Calculated properties

Calculations on CaCuO(AsO4) in P2_12_12_1 with r2SCAN meta-GGA yield a unit cell volume (Z = 4) of 401.0 Å³ and a volume per atom of 12.53 Å³.
With DFT-LDA, we obtain for ordered NaSe0.75S0.25 in P3m1 a unit cell volume (8 atoms) of 180.4 Å³.
With MACE-MPA-0+D3(BJ) (machine-learned potential), we obtain for SiO2 in P6422 a unit cell volume of 124.3 Å³, a number of atoms in the cell of 9 and a volume per atom of 13.81 Å³.
Calculations on PbHgMo2S4 in P3m1 with r2SCAN meta-GGA yield a unit cell volume of 175.0 Å³, a number of formula units Z of 1 and a volume per atom of 21.88 Å³.
With r2SCAN meta-GGA, we obtain for Y2CCl in R-3m a unit cell volume (hexagonal axes) of 233.3 Å³, a number of formula units Z of 3 and a volume per atom of 19.44 Å³.
Calculations on MgCdTe2 in P3m1 with DFT-LDA yield a unit cell volume of 131.3 Å³, a number of formula units Z of 1 and a volume per atom of 32.83 Å³.
Calculations on CuSnP2 in I-42d with DFT (PBE) yield a unit cell volume of 347.4 Å³, a number of formula units Z of 4 and a volume per atom of 21.71 Å³.
Calculations on Cs2RbTl3I6 in C2/m with HSE06 hybrid DFT yield a unit cell volume of 1217 Å³, a number of atoms in the cell of 24 and a volume per atom of 50.72 Å³.
With r²SCANh, we obtain for CsNa2AgO2 in I4/mmm a unit cell volume of 226.8 Å³, a number of atoms in the cell of 12 and a volume per atom of 18.90 Å³.
Calculations on Au4Ag2In3 in C2/m with HSE06 hybrid DFT yield a unit cell volume of 353.6 Å³ and a number of atoms in the cell of 18.
Calculations on Ta2W2Co in I4/mmm with r2SCAN meta-GGA (remark: not the ground state) yield a unit cell volume (Z = 2) of 158.2 Å³.
Calculations on Cu4PtNi in Pm with r2SCAN meta-GGA yield a unit cell volume (12 atoms) of 144.5 Å³.
With DFT-LDA, we obtain for Ag8S3O in F-43m a unit cell volume (Z = 4) of 1086 Å³.
With r2SCAN meta-GGA, we obtain for MgAu6Zn12 in R-3 a unit cell volume (hexagonal axes, 57 atoms) of 904.6 Å³.
Calculations on KAu3S2 in P-3m1 with HSEsol yield a unit cell volume (6 atoms) of 159.9 Å³.
Calculations on Pd2AuIn in P4/mmm with DFT (PBEsol) yield a unit cell volume of 64.95 Å³ and a number of atoms in the cell of 4.
Calculations on C4H10Se in P1 with HSE06+D3(BJ) yield a unit cell volume of 285.3 Å³ and a number of formula units Z of 2.
Calculations on Ho4Tl3 in I-43d with DFT (PBE) yield a unit cell volume of 805.0 Å³ and a number of formula units Z of 4.
With DFT (PBEsol), we obtain for Cs2LiIrBr6 in P-3m1 a unit cell volume (Z = 1) of 306.6 Å³ and a volume per atom of 30.66 Å³.
Calculations on SnCd3SeTe3 in R3m with r2SCAN meta-GGA yield a unit cell volume (hexagonal axes) of 822.1 Å³, a number of atoms in the cell of 24 and a volume per atom of 34.25 Å³.
With DFT (PBEsol), we obtain for Ti3Ir2CuGaAl2 in Amm2 a unit cell volume (18 atoms) of 262.5 Å³.
With HSE06 hybrid DFT, we obtain for MgZn2Te3 in Cc a unit cell volume of 732.3 Å³ and a number of formula units Z of 4.
Calculations on Gd3Si2S8At in C2/c with r2SCAN meta-GGA yield a unit cell volume of 1301 Å³ and a number of atoms in the cell of 56.
With PET-MAD-S 1.6 (machine-learned potential), we obtain for magnesium dicarbide in I4/mmm a unit cell volume of 74.63 Å³ and a number of formula units Z of 2.
With r2SCAN meta-GGA, we obtain for HfAu3 in Pmmn a unit cell volume of 143.7 Å³ and a number of formula units Z of 2.
With rVV10, we obtain for SnP in C2/m a unit cell volume (24 atoms) of 640.0 Å³ and a volume per atom of 26.67 Å³.
With DFT-LDA, we obtain for TaW2Nb2 in I4/mmm a unit cell volume of 164.6 Å³, a number of formula units Z of 2 and a volume per atom of 16.46 Å³.
With PET-OMat-S (machine-learned potential), we obtain for TaNb2Co2Al7 in Cm a unit cell volume of 364.1 Å³, a number of atoms in the cell of 24 and a volume per atom of 15.17 Å³.
Calculations on Ti4InN2S in P-6m2 with r²SCAN+rVV10 yield a unit cell volume of 105.1 Å³, a number of atoms in the cell of 8 and a volume per atom of 13.14 Å³.
With r²SCAN+rVV10, we obtain for CaMnI4 in C2/m a unit cell volume (Z = 2) of 442.1 Å³ and a volume per atom of 36.84 Å³.
With r2SCAN meta-GGA, we obtain for Co2NiP in I-4 a unit cell volume of 341.4 Å³ and a number of formula units Z of 8.
With r2SCAN meta-GGA, we obtain for KCu4Sb2 in R-3m a unit cell volume (hexagonal axes) of 433.6 Å³ and a number of formula units Z of 3.